Simulation summary

Li2CdGe [Fm-3m], (111) surface by r2SCAN+D4 => electron work function 3.32 eV
Ir₄CoLa₂P₃ [No. 115] by r2SCAN meta-GGA => intraband plasma frequency 2.47 eV, root-mean-square Fermi velocity 2.94 ×10⁵ m/s, product of resistivity and mean free path 27.4 ×10⁻¹⁶ Ω m², smallest principal plasma frequency 1.40 eV, Drude plasma energy (maximum over directions) 2.86 eV, resistivity–mean free path product along the best axis 21.2 ×10⁻¹⁶ Ω m²
BaYB₂O₆ [No. 148] by r2SCAN meta-GGA => T_Curie 60 K
Sm3AlO6 [Cmc21] by r2SCAN meta-GGA => bulk modulus K 146 GPa